DFT results

formula; space group; theory; result
FeLaGeN; P4/nmm; r2SCAN; "energy above the convex hull 0.0 meV per atom; energy of cohesion 5.14 eV/atom; N(EF) 0.33 per eV per atom; bare linear specific-heat coefficient γb 3.08 mJ/(mol K²); calculated density 7.12 g/cm3"
Sn3Bi8; P-1; r2SCAN+rVV10; "energy above the convex hull 95 meV per atom; energy of cohesion 2.70 eV/atom; N(EF) 0.46 per eV per atom; bare linear specific-heat coefficient γb 11.9 mJ/(mol K²); calculated density 9.68 g/cm3; formation energy with SOC 0.096 eV/atom"
Ru5FeZr6; Immm; r2SCAN; "energy above the convex hull 25 meV per atom; energy of cohesion 6.46 eV/atom; N(EF) 0.31 per eV per atom; bare linear specific-heat coefficient γb 8.8 mJ/(mol K²); calculated density 8.94 g/cm3"
Ni2FeTi; P4/mmm; r2SCAN; "energy above the convex hull 68 meV per atom; energy of cohesion 4.96 eV/atom; N(EF) 0.39 per eV per atom; bare linear specific-heat coefficient γb 3.64 mJ/(mol K²); calculated density 7.80 g/cm3"
Fe6RhIr5; Cmmm; r2SCAN; "energy above the convex hull 1 meV per atom; energy of cohesion 5.96 eV/atom; N(EF) 0.28 per eV per atom; bare linear specific-heat coefficient γb 7.8 mJ/(mol K²); calculated density 14.51 g/cm3; formation energy with SOC -0.196 eV/atom"
Pd6RhTa2; C2/m; r2SCAN; "energy above the convex hull 56 meV per atom; energy of cohesion 5.53 eV/atom; N(EF) 0.50 per eV per atom; bare linear specific-heat coefficient γb 10.53 mJ/(mol K²); calculated density 13.41 g/cm3; formation energy with SOC -0.423 eV/atom"
BiPd3Sr2; R-3m; r2SCAN; "energy above the convex hull 96 meV per atom; energy of cohesion 3.68 eV/atom; N(EF) 0.35 per eV per atom; bare linear specific-heat coefficient γb 4.92 mJ/(mol K²); calculated density 8.52 g/cm3; formation energy with SOC -0.624 eV/atom"
In2Nb3ScC2; P3m1; r2SCAN; "energy above the convex hull 10 meV per atom; energy of cohesion 6.01 eV/atom; N(EF) 0.24 per eV per atom; bare linear specific-heat coefficient γb 4.48 mJ/(mol K²); calculated density 7.36 g/cm3"
Zn3Pt4MgBa2; P-4m2; r2SCAN; "energy above the convex hull 41 meV per atom; energy of cohesion 4.02 eV/atom; N(EF) 0.33 per eV per atom; bare linear specific-heat coefficient γb 7.7 mJ/(mol K²); calculated density 10.09 g/cm3; formation energy with SOC -0.691 eV/atom"
PtMg2Ac; Cmcm; r2SCAN; "energy above the convex hull 0.0 meV per atom; energy of cohesion 3.89 eV/atom; N(EF) 0.47 per eV per atom; bare linear specific-heat coefficient γb 4.44 mJ/(mol K²); calculated density 7.84 g/cm3; formation energy with SOC -0.716 eV/atom"
Ag2GaSnS4; I-4; r2SCAN; "energy above the convex hull 95 meV per atom; energy of cohesion 3.36 eV/atom; N(EF) 0.24 per eV per atom; bare linear specific-heat coefficient γb 4.56 mJ/(mol K²); calculated density 4.61 g/cm3; formation energy with SOC -0.402 eV/atom"
Ir5Co; P-62m; r2SCAN; "energy above the convex hull 66 meV per atom; energy of cohesion 6.66 eV/atom; N(EF) 0.84 per eV per atom; bare linear specific-heat coefficient γb 11.88 mJ/(mol K²); calculated density 20.48 g/cm3; formation energy with SOC 0.062 eV/atom"
Ag3As (silver arsenide); I4/mmm; r2SCAN; "energy above the convex hull 102 meV per atom; energy of cohesion 2.77 eV/atom; N(EF) 0.26 per eV per atom; bare linear specific-heat coefficient γb 2.44 mJ/(mol K²); calculated density 9.29 g/cm3"
La4Ni; I4/m; r2SCAN; "energy above the convex hull 51 meV per atom; energy of cohesion 4.16 eV/atom; N(EF) 0.98 per eV per atom; bare linear specific-heat coefficient γb 11.55 mJ/(mol K²); calculated density 6.40 g/cm3"
AlW3V8; R3m; r2SCAN; "energy above the convex hull 99 meV per atom; energy of cohesion 5.44 eV/atom; N(EF) 0.93 per eV per atom; bare linear specific-heat coefficient γb 26.4 mJ/(mol K²); calculated density 9.75 g/cm3; formation energy with SOC -0.030 eV/atom"
SnAl4Ag15; P4/mmm; r2SCAN; "energy above the convex hull 56 meV per atom; energy of cohesion 3.04 eV/atom; N(EF) 0.29 per eV per atom; bare linear specific-heat coefficient γb 13.4 mJ/(mol K²); calculated density 8.95 g/cm3; formation energy with SOC -0.005 eV/atom"